First-principles data

We ran r2SCAN meta-GGA on ZnMg3 (Cmcm) and found that its worst-axis ρ_0λ is 14.1 ×10⁻¹⁶ Ω m².
We ran r2SCAN meta-GGA on a nearest-neighbor Hf_In–O_i pair in bixbyite indium sesquioxide (Ia-3) and found that its E_bind for (Hf_In–O_i)•• from Hf_In• + O_i• (isolated defects minus complex) is -0.01 eV, its E_bind for (Hf_In–O_i)• from Hf_In• + O_i× (isolated defects minus complex) is 0.63 eV and its E_bind for (Hf_In–O_i)′ from Hf_In• + O_i′′ (isolated defects minus complex) is 1.43 eV.
We ran r2SCAN meta-GGA on Pd2AgTe3 (P-3m1) and found that its hyperbolic bandwidth is 0.00 eV and its absorptive part ε_2 of the interband dielectric function averaged from 800 to 2500 nm is 33.
We ran r2SCAN meta-GGA on CsHgAsO4 (P-1) and found that its magnitude of C_Q(As) is 60.4 MHz and its highest-frequency As NQR line is 34.3 MHz.